Simulation summary

## NbSbF10 (space group P-1), holes
HSE06 + SOC results
remark: The holes are so heavy that they may hop rather than move in bands, which the calculation assumes
thermopower S with 1e+18 carriers/cm³ at 300 K: 761 μV/K
thermopower S with 1e+19 carriers/cm³ at 300 K: 563 μV/K
thermopower S with 1e+20 carriers/cm³ at 300 K: 364 μV/K
thermopower S with 1e+21 carriers/cm³ at 300 K: 167 μV/K

## Cu3VTe2S2 (space group Cmm2)
r²SCAN results
effective LO phonon energy ħω_LO: 26 meV